Simulation summary

With r2SCAN meta-GGA, we obtain for Mn1 Ni9 Sc2 in P4/mmm a cell volume (12 atoms) of 144.1 Å³ and a volume per atom of 12.01 Å³.

Calculations on Na2Te in Fm-3m with r2SCAN+rVV10 yield a cell volume of 379.4 Å³ and a number of atoms in the cell of 12.

Calculations on Cs2PbBrCl2I in Imm2 with DFT (PBEsol) yield a cell volume (14 atoms) of 595.7 Å³.

Calculations on C1 Mo2 Si3 Ti3 in C2221 with r2SCAN meta-GGA yield a cell volume of 483.1 Å³, a number of atoms in the cell of 36 and a volume per atom of 13.42 Å³.

With r2SCAN+U, we obtain for Cl6 Pu1 Rb3 in P21/c a cell volume of 707.8 Å³ and a number of atoms in the cell of 20.

Calculations on SiC in P63/mmc with DFT-LDA yield a cell volume of 56.61 Å³ and a number of formula units Z of 2.

Calculations on Re1 Ti1 W1 in Cmcm with r2SCAN meta-GGA yield a cell volume of 184.3 Å³ and a number of atoms in the cell of 12.

Calculations on copper with MEAM (force field) yield a cell volume (4 atoms) of 47.18 Å³.

Calculations on Mo2 Pd1 V3 in P4/mmm with DFT (PBEsol) yield a cell volume of 84.33 Å³ and a number of formula units Z of 1.

With r2SCAN meta-GGA, we obtain for Sc3NbN4 in P-3m1 a cell volume (Z = 10) of 884.0 Å³ and a volume per atom of 11.05 Å³.

Calculations on Ba4 Ge3 O10 in I4/mmm with LC-ωPBE yield a cell volume of 437.3 Å³, a number of atoms in the cell of 34 and a volume per atom of 12.86 Å³.

With r2SCAN+rVV10, we obtain for As1 F10 K2 Sb1 in P-1 a cell volume of 432.9 Å³, a number of formula units Z of 2 and a volume per atom of 15.46 Å³.

Calculations on rhombohedral antimony tritelluride with rev-vdW-DF2 yield a cell volume (hexagonal axes) of 489.9 Å³ and a number of formula units Z of 3.

Calculations on Co1 Ge2 Sr2 in C2/m with r2SCAN meta-GGA yield a cell volume of 490.6 Å³, a number of atoms in the cell of 20 and a volume per atom of 24.53 Å³.

Calculations on PdPtAgZn in I4/mmm with DFT (PBEsol) yield a cell volume of 235.6 Å³ and a number of formula units Z of 4.

With PET-OMat-S (machine-learned potential), we obtain for P2 Pd2 Y1 in P4/mmm a cell volume (5 atoms) of 83.25 Å³.

Calculations on BaMgW2O8 in I-4m2 with DFT (PBEsol) yield a cell volume of 385.9 Å³, a number of atoms in the cell of 24 and a volume per atom of 16.08 Å³.

With HSE06 hybrid DFT, we obtain for Ca2Zn2SiAs in P-6m2 a cell volume of 130.7 Å³ and a number of formula units Z of 1.

Calculations on Ba3 Ca1 Te4 in Cmmm with PET-OMAD-S (machine-learned potential) yield a cell volume (16 atoms) of 628.0 Å³ and a volume per atom of 39.25 Å³.

Calculations on Ga4 Nb3 Ta3 in Amm2 with DFT (PBE) yield a cell volume of 338.7 Å³ and a number of formula units Z of 2.

With rev-vdW-DF2, we obtain for Fe1 Ni1 P2 S6 in C2 a cell volume (20 atoms) of 369.0 Å³ and a volume per atom of 18.45 Å³.

Calculations on Ga2 S1 Se1 Te2 Zn1 in P1 with MACE-MPA-0+D3(BJ) (machine-learned potential) yield a cell volume of 183.5 Å³ and a number of formula units Z of 1.

With r2SCAN+rVV10, we obtain for PdHfS4 in P-3m1 a cell volume of 123.3 Å³ and a number of formula units Z of 1.

Calculations on Ti2MoCoIr2Si3 in Amm2 with DFT (PBEsol) yield a cell volume (18 atoms) of 245.1 Å³ and a volume per atom of 13.62 Å³.